First-principles data

1. Cs2SeF2BrCl3 (Fmm2): LDA (remark: doubtful: the cell and its end members may not have kept one structure) enthalpy of mixing ΔH_mix from the I4/mmm end members Cs2SeF2Cl4 and Cs2SeF2Br4 2.352 meV/atom